Calculated properties

1. ordered CaI0.5Br1.5 (space group R-3m): HSE06 hybrid DFT calculated min. direct gap 5.10 eV, calculated E_g^SOC 4.88 eV, calculated spin-orbit-corrected direct band-gap energy 4.88 eV
2. K2ZnSb(SH)S3 (space group P-1), Br replacing S, site 2i at 0.01 0.8 0.29, in equilibrium with the phases into which the crystal would decompose: r2SCAN with HSE06 band edges defect formation enthalpy with the Fermi energy at midgap 1.69 eV
3. SrZnP14 (space group Pnma): r2SCAN shifted to the HSE06 gap long-wavelength index of refraction 3.07, clamped-ion dielectric permittivity ε(∞) 9.42, refractive index at a wavelength of 589 nm 3.54, Δn (long-wavelength limit) 0.163, birefringence Δn at 589 nm 0.176, E_onset (direct absorption, α = 1/μm) 2.00 eV
4. ordered MgGeAs1.5P0.5 (space group C2): AMSET without the carriers' screening of phonons (r2SCAN's bands fitted to HSE06's, with spin-orbit coupling) AMSET-calculated hole mobility μ_h at 600 K 68 cm² V⁻¹ s⁻¹, AMSET power factor S²σ at optimal hole doping at 600 K 21.1 μW/(cm K²), thermoelectric power from AMSET for 10¹⁹ holes/cm³ at 600 K 345 μV K⁻¹, peak p-type ZT at 600 K with an assumed lattice thermal conductivity 0.64, μ_h (AMSET, 600 K, second-best axis) 59 cm² V⁻¹ s⁻¹, hole POP scattering rate at 600 K (undoped crystal) 45.3 per ps
5. ordered Ba1.5Sr1.5SbN (space group P6_3/mmc): a photodiode's simulation (drift-diffusion, with HSE06's gap and carriers and r2SCAN+rVV10's spectrum) (remark: for evenly absorbed light, since the calculation absorbs none) photodiode 3 dB bandwidth 3.64 GHz, saturation photocurrent density 1414.9 A/cm²
6. Pb3Zr2TiO9 (space group Cm), conduction electrons: r2SCAN + spin-orbit coupling maximum S²σ/τ at 300 K 7.5 ×10¹⁰ W/(m K² s), maximum S²σ/τ at 600 K 18 ×10¹⁰ W/(m K² s), maximum S²σ/τ at 900 K 23 ×10¹⁰ W/(m K² s)
7. Sr3Ta2O8 (space group C2/c), valence-band holes: r2SCAN + spin-orbit coupling (remark: The holes are so heavy that they may hop rather than move in bands, which the calculation assumes) maximum S²σ/τ at 300 K 6.5 ×10¹⁰ W/(m K² s)
8. Ba2TiO4 (space group P21/c): r2SCAN shifted to the HSE06 gap refractive index n in the crystallographic c direction at λ = 589 nm 1.92, index of refraction for 589 nm light polarized perpendicular to the bc-plane 1.94, real part of the refractive index for E ∥ b at 589 nm 1.96 [observed: refractive index 1.954 (at 589 nm, greatest principal value), refractive index 1.891 (at 589 nm, least principal value)]
9. PdAu2Te6 (space group P-31m): r2SCAN+rVV10 spectral width of the hyperbolic regime 0.00 eV, average interband ε₂ between 800 and 2500 nm 61
10. Nb2Ir2Au (space group P4/mbm), 193Ir Mössbauer spectrum: r2SCAN meta-GGA δ_IS (Ir, rel. to Ir metal) 1.68 mm/s
11. Bi2(SO4)3 (space group C2/c), O and S on each other's sites, charge: 0: r2SCAN meta-GGA (remark: ends as another defect, in which an exchanged atom lies far from the site that it was given) energy required to interchange two atoms on nearby lattice sites 7.15 eV
12. FrW3Cl9 (space group P-3): r2SCAN+U+rVV10 net magnetic moment μ 0.0 Bohr magnetons per atom